Formula; Functional; Stiffness coefficient c11 [GPa]; Stiffness coefficient c12 [GPa]; Stiffness coefficient c13 [GPa]; Stiffness coefficient c33 [GPa]; Stiffness coefficient c44 [GPa]; Stiffness coefficient c14 [GPa]
huntite-type gadolinium aluminum borate; r2SCAN; 411; 212; 101; 268; 75.0; 24.3